DFT results

Formula; Space group; Theory; Result
CrI₂; P312, No. 149; r2SCAN+rVV10; volume of the conventional unit cell (9 atoms) 286.2 Å³
Ru₂Al₇; P3̄1m, No. 162; r²SCAN; volume of the conventional unit cell (Z = 1) 132.6 Å³
Hg₂SSe; P4̄m2, No. 115; revPBE+D3(BJ); volume of the conventional unit cell (4 atoms) 110.0 Å³
HfGe; P6₃/mmc, No. 194; TM; volume of the conventional unit cell (Z = 2) 76.56 Å³
ZrSnO₄; Pca2₁, No. 29; r²SCAN; volume of the conventional unit cell (24 atoms) 292.3 Å³
YAgO₂; R3̄m, No. 166; PBEsol; "volume of the conventional unit cell (hexagonal axes) 193.6 Å³; number of atoms in the cell 12; volume per atom 16.14 Å³"
In₄N₂PAs; Pmm2, No. 25; PBEsol; "volume of the conventional unit cell (8 atoms) 164.5 Å³; volume per atom 20.57 Å³"
BeSiSb₂; P4̄m2, No. 115; r²SCAN; volume of the conventional unit cell (Z = 1) 98.16 Å³